Compound	Space group	System	Functional	Remark	Defect formation energy [eV]
PdK2F3Cl	Amm2	neutral vacant palladium site, 28-atom cell, from the pure elements	hybrid DFT (HSE06)	doubtful: it includes the strain energy of another functional's geometry	4.36
CuZrSi2	P4/nmm	neutral vacant zirconium site, Zr-rich	DFT (r2SCAN)	-	4.98
PbGe3S4	Pm	neutral S vacancy, S-rich	DFT (r2SCAN)	-	2.06
WTa8	I4/mmm	neutral vacant tantalum site (14-fold site), 27-atom cell, W-rich	DFT (r2SCAN)	-	3.88
PdAu7Ag4	P-1	neutral Ag-on-Au antisite (site 4 of 4), 24-atom cell, from the pure elements	r²SCAN+D3(BJ)-ATM	doubtful: it includes the strain energy of another functional's geometry	-0.05
Al4CdAs4S	R3m	neutral vacant sulfur site, S-rich	r²SCAN+rVV10	-	3.18
TiSi2C3	Cm	neutral C vacancy (site 2 of 6), 48-atom cell, from the pure elements	DFT-LDA	doubtful: it includes the strain energy of another functional's geometry	2.58
CuSrAs	I41md	neutral vacant copper site, 54-atom cell, from the pure elements	DFT (r2SCAN)	-	0.23
Ti8GeSi7	P-1	neutral vacant germanium site, Ge-rich	DFT (r2SCAN)	-	2.47
monoclinic Nb2SrO6	-	neutral vacant oxygen site, site 4e at 0.25 0.03 0.65, O-rich	DFT (r2SCAN)	-	5.83
Al2In2N3P	P3m1	neutral vacant aluminum site (site 1 of 2), 32-atom cell, from the pure elements	OFR2	doubtful: it includes the strain energy of another functional's geometry	4.51
WPd6Zn	P4/mmm	neutral Pd-on-W antisite, 32-atom cell, from the pure elements	DFT (r2SCAN)	-	-0.18